At the DFT-r2SCAN level, GdGaO2 (space group P21) shows a D_calc of 7.11 g/cm³, a formation energy with respect to competing phases of 68 meV/atom, an atomisation energy per atom of 5.86 eV atom⁻¹ and a N(E_F) of 0.05 per eV per atom.

At the r²SCAN+rVV10 level, ordered W0.5Mo0.5S2 (space group Pmma) shows a D_calc of 6.24 g/cm³, a formation energy with respect to competing phases of -2 meV/atom and an atomisation energy per atom of 5.41 eV atom⁻¹.

According to DFT-r2SCAN, LaCdSbO (space group P4/nmm) has a D_calc of 6.99 g/cm³, a formation energy with respect to competing phases of -34 meV/atom and an atomisation energy per atom of 4.51 eV atom⁻¹.

According to DFT-r2SCAN, TaV3B4 (space group Pm) has a D_calc of 8.137 g/cm³ and a mean nearest-neighbour (NN) spacing of 2.039 angstrom.